MACE-MPA-0+D3(BJ) (machine-learned potential) run on ZrTiHfS6 [Cm] finished: cell volume (Z = 2) = 377.3 Å³
AM05 run on Mn2IrCoGe2 [P-6m2] finished: cell volume (6 atoms) = 77.23 Å³
DFT (r2SCAN) run on CuSbTe2 [Pnma] finished: cell volume = 469.6 Å³, number of atoms in the cell = 16
PET-OMat-S+D3(BJ) (machine-learned potential) run on Bi2Se2Te [R3m] finished: cell volume (hexagonal axes) = 450.9 Å³, number of formula units Z = 3
DFT (LDA) run on CsKGe2As2 [P3m1] finished: cell volume (6 atoms) = 164.0 Å³
DFT (r2SCAN) run on Zr3GeO8 [I-42m] finished: cell volume = 264.0 Å³, number of formula units Z = 2
r²SCAN+rVV10 run on PdPtAg2Cd4 [P4mm] finished: cell volume = 140.1 Å³, number of formula units Z = 1
revTPSS run on fluorite-type MgF2 [Fm-3m] finished: cell volume = 120.5 Å³, number of formula units Z = 4